CrF4Ga [C2/c, #15] by r²SCAN+U -> shear modulus 28.2 GPa, modulus of elasticity in tension 68.3 GPa, Poisson ratio 0.21, ρ 4.08 g cm⁻³, inverse volume compressibility 39.2 GPa, universal anisotropy index A^U 1.2
Mg3La2YZn6In3 [F222] by r²SCAN -> mean separation ⟨d⟩ between yttrium and its 16 closest neighbors 3.446 Å
BiMgO5V [P21/c, #14] by r²SCAN -> 1D u_rms(Bi) at 298 K 0.079 Å, 1D u_rms(Mg) at 298 K 0.082 Å, 1D u_rms(V) at 298 K 0.071 Å, 1D u_rms(O) at 298 K 0.098 Å
AsCeLaO2 [I4mm, #107] by r²SCAN -> electric field gradient (EFG) Vzz at lanthanum nuclei 2.46 ×10²¹ V/m², (Vxx − Vyy)/Vzz at the La site 0.00, magnitude of CQ(La) 12.2 MHz, highest nuclear quadrupole resonance frequency of lanthanum 2.62 MHz, electric field gradient (EFG) Vzz at arsenic nuclei -5.28 ×10²¹ V/m², (Vxx − Vyy)/Vzz at the As site 0.00
CoMgNRh2 [P4/mmm, #123] by r²SCAN -> spectral reflectance R(λ) at 450 nm 49 %, spectral reflectance R(λ) at 550 nm 55 %, spectral reflectance R(λ) at 633 nm 63 %, spectral reflectance R(λ) at 650 nm 63 %
GeS2Sc6Se3 [C2/m, #12] by r²SCAN -> Sc 3d contribution to N(EF) in states per eV per Sc atom 0.78, Ge 4s contribution to N(EF) in states per eV per Ge atom 0.005, Ge 4p contribution to N(EF) in states per eV per Ge atom 0.095, Se 4p contribution to N(EF) in states per eV per Se atom 0.070, S 3p contribution to N(EF) in states per eV per S atom 0.038
RuSc6Sn2 [P-62m, #189] by r²SCAN -> per-atom electron population of the occupied Sn(5p) states 3.5, band center ε_5p − EF of occupied Sn states -2.28 eV
AgMgF6 [P-1] by r²SCAN -> effective mass of electrons 13.00 m_e